Calculated properties

orthorhombic PrScO3 / PBE+D3 / volume of the unit cell (20 atoms) 262.4 Å³
wurtzite InSb (space group P63mc, #186) / LDA / volume of the unit cell 135.9 Å³ / number of formula units Z 2